First-principles data

Crystal, Space group, Theory, R(450 nm) [%], R(550 nm) [%], R(633 nm) [%], R(650 nm) [%]
HfTiRh4Zn2, P4/mmm, r2SCAN meta-GGA, 51, 39, 54, 55